Simulation summary

Calculations on ZrIn<sub>2</sub>Br<sub>6</sub> [P4/mnc] with r²SCAN+rVV10 shifted to the HSE06 gap yield an index of refraction at 589 nm for light polarized perpendicular to the c-axis of 2.39 and a RI at 589 nm (along c) of 2.40. Calculations on Ag on the Pt site (next to 4 Mg and 8 Pt) in Pt<sub>3</sub>Mg [Cmmm] (2.78% Ag) with BEEF-vdW yield a near-Fermi-level density of states (DOS, window half-width ≈ 0.4 eV) of 0.646 states/eV per atom. With r²SCAN, we obtain for CsCl-type CuPd a modulus of elasticity in shear of 49.9 GPa, a modulus of elasticity of 137 GPa, a ν of 0.37, a theoretical density of 10.7 g/cm^3, a bulk modulus under hydrostatic loading of 174 GPa and a universal elastic anisotropy index of 4.9. With r²SCAN, we obtain for Zn<sub>2</sub>Mg<sub>9</sub>Sr [I4<sub>1</sub>/amd] an ε′(633 nm) of -25 and an ε″(633 nm) of 21. With r²SCAN, we obtain for FeTaHf<sub>2</sub> [P4/mmm] a per-atom electron population of the occupied Hf(5d) states of 3.1, a barycentre of the filled part of the Hf 5d band referenced to the Fermi energy of -2.06 eV, a per-atom electron population of the occupied Ta(5d) states of 4.0, a barycentre of the filled part of the Ta 5d band referenced to the Fermi energy of -1.66 eV, a per-atom electron population of the occupied Fe(3d) states of 6.9 and a barycentre of the filled part of the Fe 3d band referenced to the Fermi energy of -1.55 eV. With r²SCAN+rVV10, we obtain for HfGeTe4 [Cmc21] (at 300 K) a median mean free path of heat-carrying phonons of 45 nm, a median velocity of the phonons responsible for heat conduction of 1.6 km s⁻¹ and a median τ<sub>ph</sub> (heat carriers) of 26 ps. Calculations on C<sub>10</sub>H<sub>16</sub>N<sub>6</sub>S [P-1] with r²SCAN+rVV10 shifted to the HSE06 gap yield a 589 nm refractive index along an indicatrix axis inclined at 39° to a of 1.68, a refractive index (589 nm, 26° from c) of 1.77 and a 589 nm refractive index along an indicatrix axis inclined at 51° to a of 1.92. Calculations on NiCaGeN [P4/nmm] with r²SCAN yield a ħω_p of 3.34 eV, an RMS Fermi velocity of 5.13 ×10⁵ m/s, a ρλ of 23.9 ×10⁻¹⁶ Ω m², an ω<sub>p</sub>,min of 2.28 eV, a highest plasma frequency ω<sub>p</sub> in any direction of 3.77 eV and a product of resistivity and electron mean free path along the most favourable axis of 19.2 ×10⁻¹⁶ Ω m². Calculations on Al<sub>3</sub>Pt<sub>4</sub>La [R-3m] with optB88-vdW yield a cell volume per atom of 18.2 Å³/atom. Calculations on free holes in monoclinic As<sub>2</sub>Te<sub>3</sub> with r²SCAN + SOC (remark: The undoped crystal's own electrons and holes change the coefficient by 10 μV/K or more up to 10¹⁹ per cm³ at 600 K and up to 10²⁰ at 900 K, and the second set's often at heavier doping and lower temperature too. Those values, of which some even have their sign reversed, hang on the gap, and on giving electrons and holes the same relaxation time. r2SCAN usually makes a gap too narrow. HSE06 gives these bands a gap of 0.58 eV) yield a peak relaxation-time-normalized power factor at 300 K of 13 ×10¹⁰ W/(m K² s), a peak relaxation-time-normalized power factor at 600 K of 31 ×10¹⁰ W/(m K² s) and a peak relaxation-time-normalized power factor at 900 K of 46 ×10¹⁰ W/(m K² s). With r²SCAN, we obtain for PdRhB [C2/m] an average volume of rhodium atoms by Bader partitioning of 14.2 Å3, an average volume of palladium atoms by Bader partitioning of 14.8 Å3 and an average volume of boron atoms by Bader partitioning of 6.2 Å3. With r²SCAN, we obtain for ZnAu<sub>2</sub>PtBa<sub>6</sub> [R3] an average Bader charge of Ba of 1.04 e, an average Bader charge of Pt of -1.85 e, an average Bader charge of Au of -1.52 e and an average Bader charge of Zn of -1.37 e. Calculations on Al<sub>8</sub>Ni<sub>2</sub>Nb [Immm] (+4.5% biaxial strain in the (100) plane) with optB88-vdW (remark: doubtful: the average over energy may be far from the value at the Fermi level itself, and can even change the other way) yield a near-Fermi-level density of states (DOS, window half-width ≈ 0.4 eV) of 0.324 states/eV per atom. With r²SCAN+rVV10, we obtain for C<sub>31</sub>H<sub>26</sub>N<sub>2</sub>O<sub>4</sub>S<sub>2</sub> [P1] an E above hull of 215 meV per atom, a cohesive energy of 5.13 eV per atom and a theoretical density of 1.51 g/cm^3. Calculations on RhCoTi<sub>2</sub>As<sub>2</sub> [Pm] with r²SCAN yield a modulus of elasticity in shear of 76.9 GPa, a modulus of elasticity of 201 GPa, a ν of 0.31, a theoretical density of 7.24 g/cm^3, a bulk modulus under hydrostatic loading of 172 GPa and a universal elastic anisotropy index of 0.13. Calculations on Bi2FeSnO6 [P21/c] with r²SCAN+U and HSE06 yield an optical dielectric constant of 5.58, an ionic contribution to the dielectric constant of 80.4, an index of refraction (n) of 2.36, an optical birefringence of 0.068, a sub-gap reflectivity R of 0.164 and an electronic polarizability α<sub>e</sub> of 18.8 Å³ per formula unit. With r²SCAN+rVV10, we obtain for InGeBr<sub>3</sub> [Cmcm] a hole effective mass along the c axis of 0.47 mₑ, an effective mass of holes in the a direction of 0.62 mₑ and a hole effective mass along the b axis of 1.1 mₑ. With r²SCAN with HSE06 band edges, we obtain for a missing In atom in h-InYO<sub>3</sub> (in the growth that favours it most) a ΔE<sub>f</sub>(q = +3) with the Fermi energy at the VBM of 2.69 eV, a ΔE<sub>f</sub>(q = +1) with the Fermi energy at the VBM of 4.27 eV, a ΔE<sub>f</sub>(q = 0) with the Fermi energy at the VBM of 5.45 eV, a ΔE<sub>f</sub>(q = -2) with the Fermi energy at the VBM of 8.44 eV and a ΔE<sub>f</sub>(q = -3) with the Fermi energy at the VBM of 10.70 eV. Calculations on alpha-SrGeO<sub>3</sub> with r²SCAN with the gap of HSE06, with independent particles yield a film extinction coefficient at 193 nm of 0.18 and a n<sub>film</sub>(193 nm) of 2.00. Calculations on a neutral missing Al atom in A15 AlMo<sub>3</sub> (Al-rich) with r²SCAN yield a formation enthalpy of 3.90 eV. With r²SCAN+U, we obtain for the random-alloy phase of Ni<sub>0.333</sub>Cu<sub>0.667</sub>Nb<sub>2</sub>O<sub>6</sub> [Pbcn] a mean abs. μ<sub>spin</sub> in Cu spheres of 0.70 μB and a mean abs. μ<sub>spin</sub> in Ni spheres of 1.70 μB. Calculations on Fe on the Mg site in inverse spinel Ga<sub>2</sub>MgO<sub>4</sub> [Imma] with r²SCAN with HSE06 band edges yield a zero-phonon transition energy for hole capture by the q = 0 defect of 3.50 eV, a lattice relaxation energy for hole capture by the 0 charge state of 0.81 eV, a mean phonon energy ħω for hole capture at q = 0 of 73 meV, a lower bound to the Huang-Rhys S factor for hole capture at a centre in charge state 0 of 11.1, a classical barrier height E<sub>b</sub> for nonradiative h⁺ capture at q = 0 of 2.21 eV and an emission peak energy for radiative hole capture in charge state 0 of 2.68 eV. Calculations on SnPd<sub>6</sub>Sr<sub>2</sub>B [R-3m] with r²SCAN yield an ε<sub>2</sub>^inter(0.5 eV) of 64, an ε<sub>2</sub>^inter(0.75 eV) of 50, an ε<sub>2</sub>^inter(1 eV) of 29, an ε<sub>2</sub>^inter(1.25 eV) of 15, an ε<sub>2</sub>^inter(1.5 eV) of 13 and an ε<sub>2</sub>^inter(2 eV) of 17. Calculations on Rh<sub>4</sub>Mg<sub>3</sub>La [P4/mmm] with r²SCAN (remark: metallic, and in good metals electrons carry most of the heat) yield a Pugh's ductility index (B/G) of 2.49, a longitudinal speed of sound of 4.71 km s⁻¹, a transverse sound velocity of 2.41 km s⁻¹, a Debye velocity of 2.70 km s⁻¹, a Debye temperature (Θ<sub>D</sub>) of 314 K and a κ<sub>min</sub> of 0.81 W m-1 K-1.